Computed values

- cesium rubidium iridium oxide Cs2Rb3IrO6 (space group No. 12): r²SCAN Ir 5d PDOS at E_F (states/eV/Ir atom) 2.12, O 2p PDOS at E_F (states/eV/O atom) 0.66
- Y2Au4Ga3Al (space group P-4m2): r²SCAN Y 4d PDOS at E_F (states/eV/Y atom) 0.84, Au 5d PDOS at E_F (states/eV/Au atom) 0.11, Ga 4s PDOS at E_F (states/eV/Ga atom) 0.050, Ga 4p PDOS at E_F (states/eV/Ga atom) 0.43, Al 3p PDOS at E_F (states/eV/Al atom) 0.31
- Ca2Pd2In3 (space group C2/m): r²SCAN Ca 3d PDOS at E_F (states/eV/Ca atom) 0.28, Pd 4d PDOS at E_F (states/eV/Pd atom) 0.15, In 5s PDOS at E_F (states/eV/In atom) 0.043, In 5p PDOS at E_F (states/eV/In atom) 0.45
- La3 P2 Se1 (space group No. 71): r2SCAN+rVV10 La 5d PDOS at E_F (states/eV/La atom) 0.45, La 4f PDOS at E_F (states/eV/La atom) 0.067, P 3p PDOS at E_F (states/eV/P atom) 0.068, Se 4p PDOS at E_F (states/eV/Se atom) 0.045